DFT results

Within r2SCAN, the protactinium neptunium sulfide Pa2Np2S7 (Cm) is found to have a net spin moment of 0.0 Bohr magnetons per atom. EuZn2Si2O7 (Cmcm) was studied in r2SCAN, where its net spin moment equals 0.0 Bohr magnetons per atom. the scandium niobium hydride ScNbH4 (P4/mmm) was studied in r2SCAN, where its net spin moment equals 0.0 Bohr magnetons per atom. Within r²SCAN+U, the potassium tantalum vanadium oxide KTaVO5 (C2/c) is found to have a net spin moment of 0.0 Bohr magnetons per atom.